Simulation summary

- cubic TlF [#215]: rev-vdW-DF2 formation energy -1.8 eV/atom [experiment: TlF (Pbcm): formation enthalpy = -1.683 eV/atom (298 K)]
- LiPbSb [P42/mmc]: r2SCAN hyperbolic bandwidth 0.00 eV, C*ab 0.00, L* 95, a* (redness/greenness) 0.00, b* color value (+ yellow, − blue) 0.00, solar-weighted absorptance of a planar surface 15 %
- tetragonal NdZnSbO [#129]: HSE06 D_calc 6.91 g/cm3, energy relative to competing phases -53 meV/atom
- trigonal CoPdNi(11-20) slab [#156], 6.5 Å film: PBEsol mean nearest-neighbour distance 2.395 Å, distance between the top and bottom atomic planes of the slab 5.409 Å, separation of the closest pair of atoms 2.315 Å
- orthorhombic Lu₃GaZr₂F₂₀ [#31]: r2SCAN static k value 6
- Ca2CdWO6 [P21/c]: HSE06 calculated band gap Eg 4.5 eV
- ReO3-type WO₃, -1% biaxial strain in the (110) plane: CHGNet 0.3.0 (machine-learned potential) wavenumber of the lowest-lying optical phonon at the Brillouin zone centre (negative if imaginary) -163.3 1/cm
- tetragonal ordered Cs₀.₅Rb₀.₅H [#123]: r2SCAN+rVV10 total magnetic moment per atom 0.0 μB/atom
- LaZnGaO4 [I-4]: r2SCAN total magnetic moment per atom 0.0 μB/atom
- monoclinic NbO₂(CNO) [#5]: r2SCAN+rVV10 total magnetic moment per atom 0.0 μB/atom
- rhombohedral Mg₅SiSb₂ [#166], temperature: 300, doping: 20: r2SCAN calculated bandgap including spin-orbit coupling (negative if the bands overlap) 0.52 eV
- tetragonal CsBS₂ [#140]: r2SCAN high-frequency dielectric constant ε∞ 2.97
- MoSSe, sheet, +1.5% uniaxial strain in its plane, at right angles to a shortest lattice vector: PBEsol (remark: doubtful) electron affinity χ 4.5 eV
- Mg7Zn2Te3O18 [C2/c]: r2SCAN formation energy -2.1 eV/atom
- hexagonal YGa₂ [#191], +1.2% biaxial strain in the (0001) plane: PBE density of states N(E) averaged over approximately EF ± 0.2 eV 0.463 states/eV per atom, ⟨vF⟩ 5.931 10⁵ m/s
- SrZnH [Cmcm]: r2SCAN+rVV10 total magnetic moment per atom 0.0 μB/atom